DFT results

Calculations on an As dopant on a Si site paired with a N dopant on an O site in alpha-quartz SiO2 (P3221) with HSE06 (remark: the host may rearrange around As_Si–N_O(-2)) yield a binding energy (positive if they attract) (As_Si(-1) + N_O(-1) → As_Si–N_O(-2)) of -0.44 eV.
Calculations on CdInAlCl6 (P312) with r2SCAN+rVV10 shifted to the HSE06 gap yield a refractive index at long wavelengths of 1.85, an electronic permittivity of 3.43, a refractive index at 589 nm of 1.90, a birefringence at long wavelengths of 0.005, a birefringence at 589 nm of 0.006 and a Abbe number of 23.
Calculations on the (111) surface of LiBa2OsO6 (Fm-3m) (ending in BaO3 over Os and, on the other side, ending in Li over BaO3) with r²SCAN yield a mean surface energy of 0.65 J/m² and a mean tensile surface stress averaged over directions of 0.4 N/m.
Calculations on sperrylite (PtAs2) with GW (G0W0@r2SCAN) yield a quasiparticle weight at valence top of 0.79 and a quasiparticle weight at conduction bottom of 0.78.
Calculations on ScZn on α-Ga2O3(0001) with r²SCAN yield an interface energy of -5.06 J/m².
Calculations on AcBi2O4Br (P4/mmm) with r²SCAN yield a volume of 19.3 Å³ per atom.
Calculations on GaPt5Ti6 (C2/m) with r²SCAN yield an elastic constant (C11) of 339 GPa, an elastic constant (C12) of 105 GPa, an elastic constant (C13) of 126 GPa, an elastic constant (C22) of 340 GPa, an elastic constant (C23) of 127 GPa and an elastic constant (C33) of 335 GPa.
Calculations on ZrCu2Te3 (C2/m) (under 2 GPa) with r2SCAN+rVV10+SOC yield a density of states within about 0.4 eV of the Fermi level of 0.109 states/eV per atom.
With r²SCAN, we obtain for La12ZnAl3 (P4/mmm) an energy of formation of -0.19 eV per atom.
Calculations on electron carriers in KIO4 (I41/a) with HSE06 + SOC yield a Seebeck coefficient at 300 K (doping 1e+18 per cm³) of -447 μV/K, a Seebeck coefficient at 300 K (doping 1e+19 per cm³) of -253 μV/K, a Seebeck coefficient at 300 K (doping 1e+20 per cm³) of -93 μV/K and a Seebeck coefficient at 300 K (doping 1e+21 per cm³) of -23 μV/K.
With r²SCAN, we obtain for Cu2Y2O5 (Pna21) a mean electron mass of 9.90 electron masses.
Calculations on SnRh (Pnma) ((100) plane strained biaxially by -2.4%) with r²SCAN yield a density of states within about 0.2 eV of the Fermi level of 0.428 states/eV per atom, an energy relative to the unstrained cell of 10.21 meV/atom and a mean in-plane stress, positive in tension of -3.468 GPa.
Calculations on CaTe2O5 (P21/c) with HSEsol yield a calculated least direct gap of 4.78 eV.
With r²SCAN, we obtain for Ga9Pd2Sr3 (Immm) an elastic constant (C11) of 118 GPa, an elastic constant (C13) of 39.0 GPa, an elastic constant (C23) of 42.3 GPa and an elastic constant (C33) of 127 GPa.
With HSE06, we obtain for the (001) surface of MoCu3La4O12 (P21/m) (O termination above La2MoO5, from the bulk band edges) a surface electron affinity of 3.39 eV.
With r2SCAN+rVV10, we obtain for Al2SbP (P-4m2) an electron mass (in the ab plane) of 0.33 m_e and an electron mass (along c) of 0.22 m_e.
Calculations on C13H11AgClN3 (P-1) with r2SCAN+rVV10 yield a nearest neighbours (C–H) of 1.08 Å, a nearest neighbours (C–N) of 1.33 Å, a nearest neighbours (C–C) of 1.35 Å, a nearest neighbours (Ag–C) of 2.07 Å and a nearest neighbours (Ag–Cl) of 2.39 Å.
Calculations on electron carriers in Bi4Te5Se (C2/m) with HSE06 + SOC yield a highest power factor over relaxation time (300 K) of 4.1 ×10¹⁰ W/(m K² s), a highest power factor over relaxation time (600 K) of 15 ×10¹⁰ W/(m K² s) and a highest power factor over relaxation time (900 K) of 29 ×10¹⁰ W/(m K² s).
With HSE06, we obtain for MgHg4Te5 (I-4) a calculated least direct gap of 0.58 eV.
Calculations on Ti5MoFe4 (P4/mmm) with r²SCAN yield an absorption of a small sphere in water (400 to 700 nm) of 7.8 μm²/μm³ and an absorption of a small sphere in water (700 to 1350 nm) of 3.4 μm²/μm³.
With HSE06, we obtain for a native C interstitial in hexagonal Al4SiC4 (remark: further charges may be stable) a transition level above valence band (+4/+3) of 0.37 eV, a transition level below conduction band (+4/+3) of 1.57 eV, a transition level above valence band (+3/+2) of 0.39 eV, a transition level below conduction band (+3/+2) of 1.54 eV, a transition level above valence band (+2/+1) of 0.58 eV and a transition level below conduction band (+2/+1) of 1.35 eV.
With r2SCAN+rVV10, we obtain for the (01-1) surface of SnZnCu2Te2Se2 (P1) (remark: may be polar) a surface energy of 0.52 J/m².
Calculations on Ag2RhCa8 (C2/m) with r²SCAN yield a shear modulus of 9.1 GPa, a Young's modulus of 24.2 GPa, a Poisson ratio of 0.32, a density of 2.86 g/cm³, a hydrostatic bulk modulus of 22.4 GPa and a universal anisotropy index of 1.7.
Calculations on rock-salt LiBr (Fm-3m) with revPBE yield an elastic constant C33 of 33.8 GPa, an elastic constant C44 of 17.9 GPa and an elastic constant C66 of 17.9 GPa. When LiBr (Fm-3m) is measured, the C44 is 19.3 GPa (295 K).